Simulation summary

compound & symmetry & case & functional & result \\
\hline
olivine-type Ca$_{2}$S$_{4}$Si & - & at a temperature of 300 K & r²SCAN & wavenumber below which vibrational modes carry 50% of the heat current 50 cm-1; wavenumber below which vibrational modes carry 90% of the heat current 143 cm-1 \\
(110) cubic NV$_{3}$Zn$_{2}$ surface & No. 213 & - & r²SCAN & γ$_{surf}$ 2.58 J/m² \\